Simulation summary

HfSBr (R3m) was studied in r²SCAN+rVV10, for the best-conducting or the mean polarisation, where its photon energy at which the interband ε$_2$ reaches 1 for the best-conducting or the mean polarization equals 1.72 eV and its lowest plasmon energy for the most conductive or the average polarisation equals 0.69 eV.